crystal & space group & functional & remark & result \\
\hline
In2Sc2Te3Se & #160 & DFT-r2SCAN & - & conventional cell volume (hexagonal axes) 708.2 Å³; number of formula units Z 3 \\
Fe4CoGa5 & P4/mmm & DFT-PBEsol & - & unit cell volume 117.8 Å³; number of formula units Z 1; volume per atom 11.78 Å³ \\
Cd4Ti2O & #164 & DFT-r2SCAN & - & volume of the conventional unit cell 243.5 Å³; number of atoms in the cell 14 \\
ZnMg2Ca5 & #55 & DFT-r2SCAN & - & cell volume 518.9 Å³; number of atoms in the cell 16 \\
PbPdAg2O4 & #119 & DFT-PBE & - & unit cell volume 228.1 Å³; number of formula units Z 2 \\
perfluoronaphthalene (C10F8) & - & rVV10 & doubtful: two programs disagree under rVV10 & conventional cell volume (36 atoms) 431.4 Å³ \\
Sn3SiGe4 & #156 & GFN1-xTB (tight binding) & - & cell volume V (8 atoms) 215.9 Å³; volume per atom 26.99 Å³ \\
TaKB2O6 & #31 & DFT-r2SCAN & - & cell volume V (Z = 2) 269.6 Å³ \\
AgCo3Ir & #160 & MACE-MPA-0 (machine-learned potential) & - & volume of the conventional unit cell (hexagonal axes, 15 atoms) 199.5 Å³ \\
CoFe3Si4 & #146 & DFT-r2SCAN & - & volume of the unit cell (hexagonal axes) 259.0 Å³; number of formula units Z 3 \\
LaGeI & #164 & rev-vdW-DF2 & - & unit-cell volume (6 atoms) 194.0 Å³; volume per atom 32.33 Å³ \\
PbGe7 & P-43m & r2SCAN+rVV10 & - & cell volume (Z = 1) 197.0 Å³; volume per atom 24.62 Å³ \\